Calculated properties

r2SCAN with HSE06 band edges gives a Fe-on-Hf substitution in ordered Sr<sub>0.75</sub>Ca<sub>0.25</sub>HfO<sub>3</sub> (space group Pm) (2c (0.49, 0.25, 0.97)) an emission FWHM at room temperature for electron capture in charge state 0 of 0.75 eV.
r2SCAN with HSE06 band edges gives a B-on-Si substitution in moganite (silicon dioxide) (space group C2/c) (8f lattice site located at 0.17, 0.25, 0.15) (remark: further charges may be stable) an emission FWHM at room temperature for electron capture in charge state 0 of 0.95 eV.
r2SCAN with HSE06 band edges predicts that a Mn-on-Mg substitution in forsterite (magnesium orthosilicate) (space group Pnma) (4c (0.22, 0.25, 0.49)) has an emission FWHM at room temperature for electron capture in charge state +1 of 0.87 eV.
r2SCAN with HSE06 band edges predicts that Ni on Sn's site in BiSnSbO6 (space group P312) (remark: further charges may be stable) has an emission FWHM at room temperature for electron capture in charge state -1 of 0.65 eV.
r2SCAN with HSE06 band edges gives S vacancy in HP2-SiS2 (space group P21/c) (site 4e at 0.41 0.14 0.58) an emission bandwidth at room temperature for hole capture by a center of charge -1 of 0.51 eV.
r2SCAN with HSE06 band edges predicts that a Ga-on-N antisite in Mg<sub>2</sub>GaPN<sub>4</sub> (space group Pmn2<sub>1</sub>) (Wyckoff 4b, (x, y, z) = (0.22, 0.81, 0.09)) (remark: further charges may be stable) has an emission bandwidth at room temperature for hole capture by a center of charge 0 of 0.52 eV.
r2SCAN+rVV10 with HSE06 band edges predicts that C on O's site in PtO2N2 (space group R-3m) (remark: further charges may be stable) has an emission bandwidth at room temperature for hole capture by a center of charge -1 of 0.45 eV.
r2SCAN with HSE06 band edges gives the point defect Nb_U in Sr2MgUO6 (space group P2_1/c) an emission FWHM at room temperature for electron capture in charge state 0 of 0.64 eV.
r2SCAN with HSE06 band edges gives a Mg-on-Y substitution in yttrium scandate (space group Ibca) (8e (0, 0.25, 0.04)) (remark: further charges may be stable) an emission FWHM at room temperature for electron capture in charge state 0 of 0.69 eV.
r2SCAN with HSE06 band edges gives a vacancy on the O sublattice in monoclinic strontium metaniobate (4e (0.25, 0.14, 0.37)) (remark: further charges may be stable) an emission bandwidth at room temperature for hole capture by a center of charge +1 of 0.57 eV.
r2SCAN with HSE06 band edges gives a vacancy on the Ba sublattice in Ba<sub>2</sub>GaNbO<sub>6</sub> (space group Fm-3m) an emission FWHM at room temperature for electron capture in charge state -1 of 0.59 eV.
r2SCAN with HSE06 band edges predicts that a Li-on-Sr substitution in scheelite strontium tungstate (space group I4<sub>1</sub>/a) has an emission FWHM at room temperature for electron capture in charge state 0 of 0.65 eV.
r2SCAN with HSE06 band edges predicts that a Li-on-Zn substitution in Mg<sub>2</sub>ZnS<sub>3</sub> (space group Cc) (remark: further charges may be stable) has an emission FWHM at room temperature for electron capture in charge state 0 of 0.47 eV.
r2SCAN with HSE06 band edges gives a Eu-on-Tm substitution in Tm<sub>4</sub>O<sub>4</sub>(BO<sub>3</sub>)Cl (space group P2<sub>1</sub>/c) (4e (0.32, 0.61, 0.78)) an emission bandwidth at room temperature for hole capture by a center of charge -1 of 0.60 eV.
r2SCAN+rVV10 with HSE06 band edges gives Ga vacancy in Ga2TeS2 (space group Cc) (site 4a at 0 0.07 0) (remark: further charges may be stable) an emission bandwidth at room temperature for hole capture by a center of charge -2 of 0.36 eV.
r2SCAN with HSE06 band edges predicts that a vacancy on the O sublattice in SrAl<sub>2</sub>Sb<sub>2</sub>O<sub>7</sub> (space group R32) (18f lattice site located at -0.0, 0.61, 0.07) (remark: further charges may be stable) has an emission FWHM at room temperature for electron capture in charge state +1 of 0.59 eV.
r2SCAN+rVV10 with HSE06 band edges predicts that F on Te's site in CdZnTe2 (space group I-42d) has an emission FWHM at room temperature for electron capture in charge state 0 of 0.43 eV.
r2SCAN with HSE06 band edges gives a F-on-Se substitution in wurtzite zinc(II) selenide (space group P6<sub>3</sub>mc) an emission bandwidth at room temperature for hole capture by a center of charge -1 of 0.44 eV.
r2SCAN with HSE06 band edges gives a native Ti interstitial in titanium pyroarsenate (space group C2/c) (remark: further charges may be stable) an emission bandwidth at room temperature for hole capture by a center of charge +3 of 0.65 eV.
HSE06 predicts that a Co-on-C substitution in 4H-silicon carbide (2a site at (0, 0, 0.19)) has an emission bandwidth at room temperature for hole capture by a center of charge 0 of 0.48 eV.
r2SCAN+rVV10 with HSE06 band edges predicts that a Cr-on-Mg substitution in BaMg<sub>2</sub>P<sub>2</sub> (space group P-3m1) has an emission FWHM at room temperature for electron capture in charge state +1 of 0.33 eV.
r2SCAN with HSE06 band edges gives a native Lu interstitial in monoclinic fergusonite lutetium niobate an emission bandwidth at room temperature for hole capture by a center of charge +2 of 0.47 eV.
r2SCAN with HSE06 band edges gives a F-on-O substitution in akimotoite (magnesium metasilicate) an emission bandwidth at room temperature for hole capture by a center of charge -1 of 1.05 eV.
r2SCAN with HSE06 band edges gives a Cr-on-Mg substitution in BaMgO<sub>2</sub> (space group Cmcm) an emission bandwidth at room temperature for hole capture by a center of charge +1 of 0.78 eV.
r2SCAN with HSE06 band edges predicts that a F-on-O substitution in TiSn<sub>2</sub>O<sub>4</sub> (space group P4<sub>2</sub>/mbc) (Wyck. 8h, x/a = 0.1, y/b = 0.62, z/c = 0) has an emission bandwidth at room temperature for hole capture by a center of charge 0 of 0.49 eV.
r2SCAN with HSE06 band edges gives Mn on Cu's site in NdCuS2 (space group P21/c) an emission bandwidth at room temperature for hole capture by a center of charge 0 of 0.32 eV.
r2SCAN with HSE06 band edges gives a Nb-on-Ti substitution in ordered Zr<sub>0.5</sub>Ti<sub>0.5</sub>O<sub>2</sub> (space group P2/c) (remark: further charges may be stable) an emission bandwidth at room temperature for hole capture by a center of charge 0 of 0.56 eV.
r2SCAN with HSE06 band edges gives Ga on Nb's site in Sr2GaNbO6 (space group I4/m) an emission FWHM at room temperature for electron capture in charge state -1 of 0.61 eV.
r2SCAN+rVV10 with HSE06 band edges gives Sb on Al's site in GaAlSb2 (space group R3m) an emission FWHM at room temperature for electron capture in charge state +2 of 0.19 eV.
r2SCAN with HSE06 band edges predicts that a Sr-on-Ga antisite in strontium gallate (space group P2<sub>1</sub>) (2a site at (0.27, 0.34, 0.2)) (remark: further charges may be stable) has an emission FWHM at room temperature for electron capture in charge state 0 of 0.68 eV.
r2SCAN with HSE06 band edges gives a F-on-O substitution in palladium selenate (space group C2/c) (8f lattice site located at 0.18, 0.08, 0.78) (remark: further charges may be stable) an emission FWHM at room temperature for electron capture in charge state 0 of 0.35 eV.
r2SCAN with HSE06 band edges gives Zr on Ba's site in Ba2ZrTiO6 (space group Fm-3m) (remark: further charges may be stable) an emission bandwidth at room temperature for hole capture by a center of charge +1 of 0.62 eV.